First-principles data

Calculations on Ti4CrBi2 (I4/mcm) with Meep, on r2SCAN+rVV10 yield a wire-grid extinction ratio at 365 nm of 39.0 dB and a wire-grid transmittance at 365 nm of 64 %.

With Meep, on r2SCAN+U with the gap of HSE06, we obtain for monoclinic Ge1 Hf1 O6 V1 (P2/c) (gap: HSE06, wavelength: 365, period: 100, width: 30, height: 150) a wire-grid extinction ratio at 365 nm of 1.3 dB and a wire-grid transmittance at 365 nm of 93 %.

With Meep, on r2SCAN, we obtain for CrP2Se6 (R3) a wire-grid extinction ratio at 365 nm of 19.5 dB and a wire-grid transmittance at 365 nm of 71 %.

With Meep, on r2SCAN, we obtain for orthorhombic In1 Pt3 Sb2 Y3 (Imm2) a wire-grid extinction ratio at 365 nm of 26.9 dB and a wire-grid transmittance at 365 nm of 66 %.

With Meep, on r2SCAN, we obtain for tetragonal Bi1 Fe2 O1 (I41/amd) a wire-grid extinction ratio at 365 nm of 22.3 dB and a wire-grid transmittance at 365 nm of 68 %.

Calculations on Ti4Mn2Si5 (Ibam) with Meep, on r2SCAN yield a wire-grid extinction ratio at 365 nm of 28.9 dB and a wire-grid transmittance at 365 nm of 65 %.

With Meep, on r2SCAN+rVV10, we obtain for Sc3Te3Se (I4132) a wire-grid extinction ratio at 365 nm of 21.0 dB and a wire-grid transmittance at 365 nm of 69 %.

With Meep, on r2SCAN, we obtain for Hf2Se3 (Cc) a wire-grid extinction ratio at 365 nm of 12.6 dB and a wire-grid transmittance at 365 nm of 72 %.